DFT results

AuSb2 (Pnnm) was studied in DFT-HSE06, where its frequency of the lowest Γ-point optical mode (negative values denote imaginary frequencies) equals 45.01 cm-1. Within PET-OMat-S (machine-learned potential), Hf3TiSn2 (Fmm2) (on the lattice of Hf3TiGe2) is found to have a frequency of the lowest Γ-point optical mode (negative values denote imaginary frequencies) of 52.20 cm-1. Within DFT-r2SCAN, delafossite LaCuO2 (R-3m) (+1.2% biaxial strain in the (0001) plane) is found to have a frequency of the lowest Γ-point optical mode (negative values denote imaginary frequencies) of 112.9 cm-1. BeZn₃Te₄ (I4̄2m, tetragonal) ((001)-plane biaxial strain: +2%) was studied in DFT-PBEsol, where its frequency of the lowest Γ-point optical mode (negative values denote imaginary frequencies) equals 60.63 cm-1, its average ε∞ equals 8.680, its static refractive index n(0) averaged over directions equals 2.946 and its birefringence n∥ − n⊥ relative to the optic axis equals -0.058. Within DFT-PBEsol, InAl₂NAs₂ (Cm, monoclinic) is found to have a frequency of the lowest Γ-point optical mode (negative values denote imaginary frequencies) of 61.03 cm-1. Within DFT-HSE06, LaAl₂Si₂ (P3̄m1, trigonal) ((0001) biaxial strain, ε∥ = +3%, ε⊥ = 0) is found to have a frequency of the lowest Γ-point optical mode (negative values denote imaginary frequencies) of 129.6 cm-1. RaPbSeO₆ (P312, trigonal) (in the unit cell of RaPbTeO₆) was studied in DFT-r2SCAN, where its frequency of the lowest Γ-point optical mode (negative values denote imaginary frequencies) equals 65.89 cm-1, its average ε∞ equals 4.012 and its static refractive index n(0) averaged over directions equals 2.003. Nb₂MnVPt₄ (Cmmm, orthorhombic) was studied in DFT-r2SCAN, where its frequency of the lowest Γ-point optical mode (negative values denote imaginary frequencies) equals 94.74 cm-1. CaZrO3 (R-3) was studied in DFT-PBEsol, where its frequency of the lowest Γ-point optical mode (negative values denote imaginary frequencies) equals 159.4 cm-1, its average ε∞ equals 4.143, its static refractive index n(0) averaged over directions equals 2.035 and its birefringence n∥ − n⊥ relative to the optic axis equals -0.141. Measurements on CaZrO3 (orthorhombic perovskite, Pnma) find a refractive index of 2.05 (at 589 nm, least principal value). Within DFT-PBEsol, AgCuZnTiSe₄ (I4̄, tetragonal) is found to have a frequency of the lowest Γ-point optical mode (negative values denote imaginary frequencies) of 39.13 cm-1. Within GFN1-xTB (tight binding), Ti₃NbC₄ (R3̄m, rhombohedral) is found to have a frequency of the lowest Γ-point optical mode (negative values denote imaginary frequencies) of 123.6 cm-1. CoNiW₂As₄ (P3̄m1, trigonal) was studied in DFT-PBEsol, where its frequency of the lowest Γ-point optical mode (negative values denote imaginary frequencies) equals 87.82 cm-1.